First-principles data

* Sr₄Ni₂Pt₆Si₃Ge₅ in Fmm2, no. 42: MACE-MPA-0 (machine-learned potential) cell volume 1531 Å³, number of formula units Z 4
* Ca₄Mg₄₉Al₆ in P321, no. 150: r2SCAN unit cell volume 1343 Å³, number of atoms in the cell 59
* Mn₇Ir₅ in Pmmm, no. 47: r2SCAN volume of the unit cell 165.0 Å³, number of formula units Z 1
* Pd₂Te in I4/mmm, no. 139: PET-MAD-S 1.6 (machine-learned potential) volume of the conventional unit cell 107.9 Å³, number of atoms in the cell 6
* Mg₅ZnSe₂Te₄ in P3m1, no. 156: PBEsol unit-cell volume 359.0 Å³, number of formula units Z 1
* AgCuGa₂Te₂Se₂ in C2, no. 5: r2SCAN+rVV10 conventional cell volume 410.4 Å³, number of formula units Z 2
* GeSi5N8 in I-4: GFN1-xTB (tight binding) conventional cell volume 298.2 Å³, number of formula units Z 2
* CaPdSi in P21/c: r2SCAN+rVV10 unit cell volume (Z = 4) 232.1 Å³
* SiAsS in P-1, no. 2: PET-OMat-S+D3(BJ) (machine-learned potential) conventional cell volume 136.6 Å³, number of atoms in the cell 6
* Sr4SeTe3 in Cmmm: WC volume of the unit cell 553.2 Å³, number of formula units Z 2
* HfNb₃N₄ in P-6m2, no. 187: PET-OMAD-S (machine-learned potential) volume of the unit cell 85.31 Å³, number of formula units Z 1
* rutile IrO₂: r2SCAN cell volume V (6 atoms) 63.66 Å³
* Ac₂AsTe in R-3m, no. 166: r2SCAN unit cell volume (hexagonal axes, 12 atoms) 426.0 Å³
* Cs₂TlBiF₆ in Fm-3m, no. 225: PBEsol unit cell volume 946.4 Å³, number of atoms in the cell 40
* LuScAlN₃ in I4mm, no. 107: PET-OMat-S (machine-learned potential) volume of the conventional unit cell (12 atoms) 137.3 Å³
* In2Sn17 in P1: r2SCAN volume of the unit cell (Z = 1) 697.9 Å³, volume per atom 36.73 Å³
* InAl₄N₅ in R-3m, no. 166: PBEsol volume of the unit cell (hexagonal axes) 273.9 Å³, number of formula units Z 3, volume per atom 9.131 Å³
* Al₄V₂O₉ in P-3c1, no. 165: r2SCAN+U unit cell volume (Z = 2) 271.8 Å³
* Ti4NbN5 in C2/m: GFN1-xTB (tight binding) unit-cell volume (20 atoms) 171.2 Å³
* CaAg2SiF8 in P2/m: r2SCAN unit cell volume (12 atoms) 169.6 Å³, volume per atom 14.13 Å³
* spodiosite-type Ca₂(AsO₄)Cl: r2SCAN unit cell volume (32 atoms) 493.8 Å³
* CoPt₂Pd in P4/mmm, no. 123: HSE06 cell volume 58.27 Å³, number of formula units Z 1, volume per atom 14.57 Å³
* Rb₃K₂SrBr₆ in C2/m, no. 12: r2SCAN+rVV10 unit-cell volume 937.2 Å³, number of atoms in the cell 24
* CoAl2 in P-62m: PBEsol conventional cell volume 115.0 Å³, number of atoms in the cell 9, volume per atom 12.77 Å³
* K₂SrPb₂Se₄ in C2/m, no. 12: PBEsol volume of the unit cell (18 atoms) 578.1 Å³, volume per atom 32.12 Å³
* ScTiW₂ in P4/nmm, no. 129: r2SCAN unit cell volume (Z = 2) 146.3 Å³
* CoIr₂Al₃ in P-3m1, no. 164: LDA cell volume V 74.91 Å³, number of formula units Z 1, volume per atom 12.48 Å³
* CaLaAg₂As₂ in P-3m1, no. 164: PET-OMat-S (machine-learned potential) unit cell volume (Z = 1) 140.9 Å³
* LaNi3In6 in Pmmn: r2SCAN unit-cell volume (20 atoms) 402.6 Å³
* La₃NpP₂N₈ in P-3m1, no. 164: r2SCAN volume of the unit cell 195.0 Å³, number of formula units Z 1
* BaPdZn₂Si in I4mm, no. 107: r2SCAN unit-cell volume (Z = 2) 206.3 Å³, volume per atom 20.63 Å³
* Ca₃MgGe₄O₁₂ in Pm, no. 6: SevenNet-l3i5 (machine-learned potential) volume of the unit cell (Z = 1) 210.6 Å³